DFT results

Task: estimate the LDA result for cubic TiHfZn4 (space group F-43m, no. 216).
Answer: net magnetic moment per f.u. 1.48 Bohr magnetons

Task: estimate the r²SCAN result for monoclinic Cs6Ni2O5 (space group C2/m, no. 12).
Answer: magnetic moment 0.00 μB per formula unit

Q: What does r²SCAN give for triclinic Sc15HfW16N48 (space group P1, no. 1)?
A: The total magnetic moment per formula unit is 0.00 μB.

Q: What does r²SCAN+rVV10 give for tetragonal AgFe2AlTe4 (space group I-42m, no. 121)?
A: The total spin moment is 0.00 μB per formula unit.

Q: What does r²SCAN+rVV10 give for monoclinic GaHfSbO6 (space group P21, no. 4)?
A: The M_tot is 0.00 μB per formula unit.

Task: estimate the GGA-PBE result for L12 Fe3Ni.
Answer: net magnetic moment per f.u. 8.27 Bohr magnetons

Q: What does GGA-PBE give for tetragonal Ni2Ga2Sn (space group P-4c2, no. 116)?
A: The magnetic moment is 0.00 μB per formula unit.

Q: What does r²SCAN give for rhombohedral Mg8Hg4Ti8O11 (space group R-3m, no. 166) (remark: the magnetic order is undecided)?
A: The magnetic moment is 1.23 μB/formula unit.

Task: estimate the r²SCAN+U result for WMo2O6 (space group P42nm).
Answer: total magnetic moment 6.00 μB per formula unit

Task: estimate the r²SCAN+rVV10 result for GaSbTe (space group Pnma).
Answer: magnetic moment 0.00 μB/formula unit

Q: What does rev-vdW-DF2 give for α-CF4?
A: The magnetic moment per formula unit is 0.00 μB.

Task: estimate the PBE+D3(BJ) result for trigonal VSe2 (space group P-3m1, no. 164) (remark: not the ground state).
Answer: total magnetic moment per formula unit 0.47 μB

Task: estimate the r²SCAN+rVV10 result for 1T'''-MoS2.
Answer: net magnetic moment per f.u. 0.00 Bohr magnetons

Task: estimate the r²SCAN+U+rVV10 result for Cs3RbCr2Br9 (space group P-3m1).
Answer: magnetic moment 7.00 μB per formula unit

Task: estimate the r²SCAN+U result for monoclinic Tl3NpCl6 (space group P21/c, no. 14).
Answer: total magnetic moment 4.0 μB per formula unit

Task: estimate the GGA-PBE result for TaNbTe (space group P4/nmm).
Answer: magnetic moment 0.00 μB/formula unit

Task: estimate the GGA-PBEsol result for monoclinic SrScFe4Ge4 (space group C2/m, no. 12) (remark: another spin order may be lower).
Answer: total magnetic moment per formula unit 4.39 μB

Q: What does GGA-PBEsol give for tetragonal Co6InSb (space group P4/mmm, no. 123) (remark: another spin order may be lower)?
A: The total magnetic moment is 6.32 μB per formula unit.

Q: What does GGA-PBEsol give for L21 Co2NiGe (remark: doubtful; another spin order may be lower)?
A: The magnetic moment is 2.37 μB per formula unit.

Task: estimate the r²SCAN result for KMn3 (space group P63/mmc).
Answer: magnetic moment per formula unit 0.00 μB

Task: estimate the r²SCAN result for tetragonal Fe2NiAl3 (space group P4/mmm, no. 123) (remark: another spin order may be lower).
Answer: net magnetic moment 1.00 μB per formula unit

Q: What does r²SCAN+rVV10 give for orthorhombic Sr4H4I3Br (space group Pmm2, no. 25)?
A: The net magnetic moment is 0.00 μB per formula unit.

Task: estimate the r²SCAN+rVV10 result for Ba3(O2)4 (space group Cmmm).
Answer: net magnetic moment 0.00 μB per formula unit

Task: estimate the r²SCAN result for rhombohedral Li4Ce3USe8 (space group R-3m, no. 166).
Answer: magnetic moment 6.00 μB per formula unit

Task: estimate the r²SCAN result for tetragonal AgCu2AsTe4 (space group I-42m, no. 121).
Answer: magnetic moment per formula unit 0.00 μB

Q: What does r²SCAN give for monoclinic Y2O2(O2) (space group C2/m, no. 12)?
A: The magnetic moment is 0.00 μB per formula unit.

Q: What does optPBE-vdW give for orthorhombic Pt5Ni (space group Amm2, no. 38) (remark: another spin order may be lower)?
A: The magnetic moment is 2.14 μB/formula unit.

Task: estimate the HSE result for rhombohedral UCdNAs (space group R-3m, no. 166) (remark: another spin order may be lower).
Answer: magnetic moment 1.04 μB per formula unit

Task: estimate the r²SCAN+rVV10 result for tetragonal Ti2Cu3 (space group P4/nmm, no. 129).
Answer: total spin moment per formula unit 0.00 μB

Task: estimate the r²SCAN result for orthorhombic Ti4GaB6 (space group Pmmm, no. 47) (remark: the magnetic order is undecided).
Answer: magnetic moment 0.2 μB/formula unit

Q: What does GGA-PBEsol give for Pt12CoNi2 (space group I4/m) (remark: another spin order may be lower)?
A: The total magnetic moment per formula unit is 5.68 μB.

Task: estimate the r²SCAN+rVV10 result for monoclinic Rb2MoSe3 (space group C2/m, no. 12).
Answer: magnetic moment 0.00 μB/formula unit